Calculated properties

* 3C-SiC (F-43m): r2SCAN density 3.22 g/cm³, energy above competing phases -299 meV/atom, cohesive energy 6.44 eV/atom; vs experiment: density = 3.2 g/cm³ (β, powder), cohesive energy = 6.34 eV per atom (β (cubic))
* TiNb2Ga (Ama2): r2SCAN density 7.46 g/cm³, cohesive energy 5.35 eV/atom, states at Fermi level 1.182 per eV per atom
* amorphous Hf91Si9 oxide: r2SCAN+rVV10 (remark: a learned potential made the glass) density 8.772 g/cm³, Young's modulus 152.055 GPa, mean coordination of the cations 6.121, mean bond length 2.075 Å, formation energy -3.656 eV/atom
* orthorhombic BaAl$_{2}$Ge (No. 63): r2SCAN density 4.37 g/cm³, energy above competing phases 51 meV/atom, cohesive energy 3.68 eV/atom, states at Fermi level 0.30 per eV per atom